* Sr3MgTa2O9 (strontium magnesium tantalum oxide) [P-3m1, No. 164], (01-12)-oriented surface, outermost layer a half layer of O, subsurface SrTaO: r2SCAN meta-GGA outer atoms move out from slab middle (O) 0.27 Å
* Sc2Se3 (scandium selenide) [R-3, No. 148]: r2SCAN meta-GGA (remark: without LO-TO splitting) highest zone-center phonon frequency 312 cm-1
* Ni10ZnP3 (nickel zinc phosphide) [P-3m1, No. 164]: r²SCAN+DMFT at 600 K with a fixed double counting magnetic ions' share of the states at the poorer edge of the gap by DMFT, taken as 0 if there is no gap or a wide band sets it 0.00 %
* Fr2CdFe(CN)6 [Fm-3m, No. 225]: HSE06 hybrid DFT calculated band gap 5.45 eV
* La-Ir-Ni-Sn compound La3IrNi2Sn3 [P-62m, No. 189], (10-10)-oriented surface, 12.8 Å slab: DFT (PBEsol) work function 2.76 eV
* Cs2SrMgBi2 [P-4m2]: MS-B86bl formation energy -0.57 eV/atom
* HZO glass (Zr:Hf = 61:39): r²SCAN+rVV10 (remark: a learned potential made the glass) density 7.03 g/cm³
* TiBr2Cl [Amm2, No. 38]: r²SCAN+U+rVV10 hole mass (along a) 1.0 m_e, hole mass (along b) 15 m_e, hole mass (along c) 39 m_e
* Ba2CuZnO2Se2 [P3m1]: r2SCAN meta-GGA site moments (Cu) 0.39 μB
* ordered GeS0.5Se0.5 [I41/amd, No. 141], at p = 2 GPa: r2SCAN meta-GGA lowest optical phonon at the zone centre (negative if imaginary) -129.7 cm⁻¹
* Sr2Ga3Al4Si (strontium gallium aluminum silicide) [P-4m2, No. 115]: r2SCAN meta-GGA unscreened plasma energy of free electrons 4.91 eV, least unscreened plasma energy over polarisations 1.77 eV, lowest plasmon 13.18 eV, sunlight absorbed by an opaque piece 40 %, daylight through a 10 nm film 14 %, width of hyperbolic range 0.41 eV
* Hf2PdSi2 (hafnium palladium silicide) [P4/mbm, No. 127]: r2SCAN meta-GGA nearest neighbours (Si–Si) 2.34 Å, nearest neighbours (Pd–Si) 2.51 Å, nearest neighbours (Hf–Si) 2.69 Å
* Na4Br2IClF4 [Amm2]: SevenNet-l3i5 (machine-learned potential) formation energy -1.80 eV/atom
* Rb4CdBr6 [R-3c]: r²SCAN+rVV10 shifted to the HSE06 gap refractive index at 589 nm (across c) 1.75, refractive index at 589 nm (along c) 1.76
* Mg2BN2Br [C2/c, No. 15]: r2SCAN meta-GGA energy above hull 6 meV/atom, cohesive energy 4.69 eV/atom, density 3.00 g/cm³; vs experiment: Mg2BN2Br (monoclinic): density 3.004 g/cm³ (powder, X-ray density)
* Ra2AuInO4 (radium gold indium oxide) [P4/mmm, No. 123]: r2SCAN meta-GGA distance to the next valence band 0.00 eV
* Gd-Mg-Hg-In compound Gd3Mg3HgIn2 [P-62m, No. 189]: r2SCAN meta-GGA mean Bader charge (Gd) 1.35 e, mean Bader charge (Mg) 1.33 e, mean Bader charge (Hg) -3.08 e, mean Bader charge (In) -2.48 e
* Rb2HfIBr5 [I4mm]: DFT (PBEsol) mean electronic relative permittivity 3.668, long-wavelength refractive index (mean over directions) 1.915, birefringence (extraordinary less ordinary index) 0.040
* ScInAl2N4 [P-4m2], at 7.5 GPa: r2SCAN meta-GGA lattice constant a 3.238 Å, lattice constant c 9.236 Å, density 4.627 g/cm³, mean distance to the nearest neighbour 1.944 Å, shortest distance from Sc to its first shell of neighbours 2.060 Å, longest distance from Sc to its first shell of neighbours 2.060 Å
* Li2MgHgF8 [Cmmm]: r²SCAN shifted to the HSE06 gap refractive index at long wavelengths 2.29, electronic permittivity 5.22, refractive index at 589 nm 3.71, birefringence at long wavelengths 0.195, birefringence at 589 nm 3.673, onset of direct absorption at 1 per μm 1.60 eV
* InS (indium sulfide) [Pnnm, No. 58]: DFT (PBEsol) lowest optical phonon at the zone centre (negative if imaginary) 40.76 cm⁻¹, mean electronic relative permittivity 10.51, long-wavelength refractive index (mean over directions) 3.242
* Ag3BiO4 (silver bismuth oxide) [P-43n, No. 218]: r2SCAN meta-GGA (remark: has imaginary modes; may be too low, without LO-TO splitting) highest phonon frequency 417 cm-1
* CaHfS3 (calcium hafnium sulfide) [Pnma, No. 62], H at an interstitial site, in the growth regime where the defect forms most readily: r²SCAN with HSE06 band edges formation energy with Fermi level at valence band top (charge +1) -0.21 eV, formation energy with Fermi level at valence band top (charge -1) 3.81 eV
* Ho2Te3 (holmium telluride) [Fddd, No. 70]: r²SCAN+rVV10 volume 34.0 Å³/atom